Formula  Space group  System  Functional  Room-temperature resistivity [μΩ-cm]
trigonal BaSi₂  P3̄m1, no. 164  (112̄0) in-plane biaxial strain of -1.5%  r2SCAN  29.4